r2SCAN+U predicts that Eu1 Hf1 S3 (Pnma, orthorhombic) has a maximum magnon propagation speed of 0.15 km/s.